Simulation summary

La3NiN [Pnma]; r²SCAN; unscreened plasma energy of free electrons 2.13 eV; least unscreened plasma energy over polarisations 1.74 eV; lowest plasmon 11.33 eV; plasmonic quality −ε1/ε2 at 633 nm 0.10; sunlight absorbed by an opaque piece 46 %; daylight through a 10 nm film 34 %
tetragonal Ti3Pd5 [P4/mmm]; r²SCAN; unscreened plasma energy of free electrons 3.76 eV; least unscreened plasma energy over polarisations 2.69 eV; lowest plasmon 10.89 eV; sunlight absorbed by an opaque piece 48 %; daylight through a 10 nm film 20 %; width of hyperbolic range 0.00 eV